{"formula": "KCuTi2Se4", "sg": "R-3m", "xc": "r²SCAN", "volume of the conventional unit cell (hexagonal axes, 24 atoms) [Å³]": 500.6, "volume per atom [Å³]": 20.86}
{"formula": "Sr5Ca", "sg": "P4/mmm", "xc": "PBEsol", "unit cell volume [Å³]": 295.7, "number of atoms in the cell": 6}
{"formula": "MgCdInBi", "sg": "Pmmm", "xc": "r²SCAN", "volume of the conventional unit cell [Å³]": 102.0, "number of atoms in the cell": 4}
{"formula": "SnSiC2", "sg": "P63mc", "xc": "PBE", "unit cell volume (8 atoms) [Å³]": 106.8}
{"formula": "PbSi5N8", "sg": "I-4", "xc": "GFN1-xTB (tight binding)", "unit cell volume (28 atoms) [Å³]": 317.8}
{"formula": "TiPtPdZn", "sg": "I-4m2", "xc": "PET-OMat-S (machine-learned potential)", "cell volume V (Z = 2) [Å³]": 119.5, "volume per atom [Å³]": 14.94}
{"formula": "Ti3NbN4", "sg": "R-3m", "xc": "LDA", "unit cell volume (hexagonal axes, Z = 3) [Å³]": 225.7}
{"formula": "YAcSeS2", "sg": "Cmc21", "xc": "r2SCAN+rVV10", "unit cell volume (Z = 4) [Å³]": 529.2, "volume per atom [Å³]": 26.46}
{"formula": "TlIn(CO3)2", "sg": "C2/c", "xc": "r²SCAN", "conventional cell volume [Å³]": 534.0, "number of formula units Z": 4, "volume per atom [Å³]": 13.35}
{"formula": "AlB2-type erbium disilicide", "xc": "PBEsol+U", "remark": "not the ground state; doubtful: the run may have ended in a false, metastable or unconverged electronic or spin state", "unit cell volume [Å³]": 55.85, "number of atoms in the cell": 3, "volume per atom [Å³]": 18.62}
{"formula": "VNiPt6", "sg": "P4/mmm", "xc": "r²SCAN", "unit cell volume [Å³]": 116.0, "number of atoms in the cell": 8}
{"formula": "TlAg6V5F36", "sg": "C2/m", "xc": "r²SCAN", "unit cell volume (Z = 4) [Å³]": 2943, "volume per atom [Å³]": 15.33}